Computed values

CuMg14ZnO16 (Pmmm) was studied in r2SCAN+U, where its energy above the convex hull equals 18 meV per atom and its density ρ equals 4.03 g cm⁻³.
Ca$_{7}$SnN$_{6}$ (calcium tin nitride) (Ibam, No. 72) (temp. 600 K) was studied in r²SCAN, where its frequency at 50% cumulative lattice thermal conductivity for 100 nm grains equals 67 cm-1 and its frequency at 90% cumulative lattice thermal conductivity for 100 nm grains equals 260 cm-1.
The (101) surface of Li4NbO4 (I4/m) was studied in r²SCAN, where its valence band maximum below the vacuum level equals 4.18 eV.
Mn$_{2}$TiO$_{4}$ (manganese orthotitanate) (Imma, No. 74) was studied in r2SCAN+U, where its formation energy equals -2.57 eV per atom. In experiments on Mn2TiO4 (phase not stated), the formation enthalpy is -1753.1 kJ/mol (298 K).
Within PET-OMAD-S (machine-learned potential), NaRhSSe (R3m) is found to have a lowest zone-center optical phonon frequency (negative if imaginary) of 121.3 cm-1.
Ba$_{4}$Nb$_{2}$WO$_{12}$ (barium niobium tungsten oxide) (R3m, No. 160) was studied in HSE, where its computed bandgap equals 4.18 eV.
Sc3InN4 (R-3m) was studied in r²SCAN, where its net magnetization equals 0.00 μB/atom.
Within r2SCAN+SOC, Heusler Co$_{2}$GaMn (Fm$\bar{3}$m, No. 225) is found to have a μ$_{orb}$ of Co (spins ∥ a) of 0.014 Bohr magnetons and a μ$_{orb}$ of Mn (spins ∥ a) of 0.013 Bohr magnetons.
Within r2SCAN+SOC, Cu2CdSiSe2S2 (Fmm2) is found to have a r2SCAN E$_{g}$ w/ SOC of 1.09 eV.
Within HSE, neutral Hf on the Ir site (HfIr) in Hf-Zr-Mo-Ir compound HfZrMoIr (F$\bar{4}$3m, No. 216) (32-site supercell, all Δμ = 0 relative to the elemental phases) (remark: doubtful: it includes the strain energy of another functional's geometry) is found to have a formation energy of 2.54 eV.
ordered Ga$_{0.75}$Al$_{0.25}$As (P3m1, No. 156) was studied in GFN1-xTB (tight binding), where its volume equals 23.4 Å3/atom.
Within r²SCAN, the Zr-In compound ZrIn$_{5}$ (P4/mmm, No. 123) is found to have an interband ε$_{2}$ at 0.5 eV of 113, an interband ε$_{2}$ at 0.75 eV of 81, an interband ε$_{2}$ at 1 eV of 68, an interband ε$_{2}$ at 1.25 eV of 59, an interband ε$_{2}$ at 1.5 eV of 56 and an interband ε$_{2}$ at 2 eV of 36.
Within r2SCAN+rVV10, K$_{5}$AuBr$_{4}$ (potassium gold bromide) (C2/m, No. 12) is found to have an average Bader volume of K of 21.9 Å3, an average Bader volume of Au of 51.0 Å3 and an average Bader volume of Br of 47.7 Å3.
Within r²SCAN, CaYSi3 (Cmcm) is found to have an interband ε$_{2}$ at 0.5 eV of 69, an interband ε$_{2}$ at 0.75 eV of 35, an interband ε$_{2}$ at 1 eV of 35, an interband ε$_{2}$ at 1.25 eV of 30, an interband ε$_{2}$ at 1.5 eV of 22 and an interband ε$_{2}$ at 2 eV of 15.
Within HSE, O$_{12}$P$_{3}$Sn$_{2}$Tl (R$\bar{3}$c, No. 167) is found to have a high-frequency dielectric constant of 2.84, an index of refraction of 1.69, a Δn of 0.040, a below-bandgap Fresnel reflectance of 0.065 and an α$_{e}$ of 22.8 Å³ per formula unit.
BFeMg$_{2}$O$_{5}$ (Pbam, No. 55) was studied in r2SCAN+U, where its electron effective mass along c equals 0.87 m_e and its electron effective mass along [100] equals 37 m_e.